DFT results

We ran DFT-r2SCAN on Ca2PBr in #187 and found that its conventional cell volume is 127.0 Å³ and its number of formula units Z is 1. We ran DFT-r2SCAN on CrTiSe2 in #162 (remark: doubtful) and found that its conventional cell volume (Z = 3) is 224.6 Å³.